DFT results

Zr3Nb3SnSb (R3) by PET-OMat-S (machine-learned potential) => volume of the conventional unit cell (hexagonal axes) 493.6 Å³, number of formula units Z 3
Rb3Ni3In5 (P-6m2) by r2SCAN+rVV10 => volume of the conventional unit cell (11 atoms) 392.3 Å³, volume per atom 35.66 Å³
LiMnBO<sub>3</sub> (P-6, #174) by r2SCAN+U => volume of the conventional unit cell (Z = 3) 181.6 Å³
B1 PbTe by PET-MAD-S 1.6 (machine-learned potential) => volume of the conventional unit cell 281.2 Å³, number of atoms in the cell 8, volume per atom 35.15 Å³
silver bismuth selenide (Ag<sub>3</sub>BiSe<sub>4</sub>) (Pmm2, #25) by MACE-MPA-0 (machine-learned potential) => volume of the conventional unit cell (8 atoms) 235.6 Å³
chromium platinum fluoride (CrPtF<sub>6</sub>) (P-1, #2) by GGA-PBEsol => volume of the conventional unit cell 98.42 Å³, number of atoms in the cell 8
AlB<sub>3</sub>N<sub>4</sub> (Imm2, #44) by GFN1-xTB (tight binding) (remark: doubtful: it relaxed to a cell whose proportions differ from the given one's by over 8%) => volume of the conventional unit cell 184.8 Å³, number of formula units Z 2, volume per atom 11.55 Å³
CaCl2-type PtO<sub>2</sub> by r²SCAN => volume of the conventional unit cell 64.77 Å³, number of atoms in the cell 6, volume per atom 10.79 Å³
In<sub>3</sub>Bi<sub>2</sub> intermetallic (C2/m, #12) by r²SCAN => volume of the conventional unit cell (10 atoms) 328.8 Å³
Zr2Si (R-3m) by GGA-PBE => volume of the conventional unit cell (hexagonal axes, Z = 3) 195.7 Å³, volume per atom 21.74 Å³
hollandite TiO<sub>2</sub> by r²SCAN => volume of the conventional unit cell (24 atoms) 307.7 Å³
sodium cobalt selenide (Na<sub>2</sub>CoSe<sub>2</sub>) (Ibam, #72) by r²SCAN => volume of the conventional unit cell (20 atoms) 458.4 Å³
LiAuClI (Pmm2) by PBE+D3(BJ) => volume of the conventional unit cell (Z = 1) 104.7 Å³
hafnium zirconium platinum sulfide (HfZrPtS<sub>6</sub>) (P3m1, #156) by r2SCAN+D3(BJ) => volume of the conventional unit cell 190.7 Å³, number of atoms in the cell 9, volume per atom 21.19 Å³
Rh<sub>2</sub>CoAl<sub>3</sub> intermetallic (Cmmm, #65) by GGA-PBEsol => volume of the conventional unit cell 152.0 Å³, number of formula units Z 2
LaCu3 (R-3m) by GAM => volume of the conventional unit cell (hexagonal axes) 241.2 Å³, number of atoms in the cell 12, volume per atom 20.10 Å³